Simulation summary

Pt4Si in Pmma was studied in r2SCAN, where its conventional cell volume (80 atoms) equals 1232 Å³. Within r2SCAN, Fe3Au in Pm-3m is found to have a unit cell volume of 54.10 Å³ and a number of formula units Z of 1. Within PBEsol, monoclinic Hf$_2$Zr$_2$TiC$_3$N$_2$ in C2/m is found to have a volume of the conventional unit cell (20 atoms) of 233.6 Å³ and a volume per atom of 11.68 Å³. purple plague (AuAl$_2$) in Fm-3m was studied in PBE, where its cell volume V (Z = 4) equals 226.1 Å³. Within EAM (force field), tetragonal W-Mo compound WMo in P4/nmm is found to have a unit-cell volume of 126.8 Å³ and a number of formula units Z of 4. Within r2SCAN, hexagonal Ni-Ga compound Ni$_2$Ga in P6$_3$/mmc is found to have a unit cell volume of 68.70 Å³ and a number of formula units Z of 2. cubic GeTe in Fm-3m was studied in r2SCAN, where its volume of the conventional unit cell equals 213.2 Å³ and its number of atoms in the cell equals 8. chiolite Na$_5$Al$_3$F$_{14}$ was studied in r2SCAN, where its unit cell volume equals 501.6 Å³ and its number of atoms in the cell equals 44.